Computed values

1. Sc₂Rh₅B₂As (P4/mbm, no. 127): r2SCAN interband imaginary permittivity ε″ at 3 eV 16, interband imaginary permittivity ε″ at 5 eV 13
2. Ru₅AlSi₄ (P4/mmm, no. 123): r2SCAN interband imaginary permittivity ε″ at 0.5 eV 33, interband imaginary permittivity ε″ at 0.75 eV 10, interband imaginary permittivity ε″ at 1 eV 5.7, interband imaginary permittivity ε″ at 1.25 eV 7.7, interband imaginary permittivity ε″ at 1.5 eV 7.1, interband imaginary permittivity ε″ at 2 eV 8.6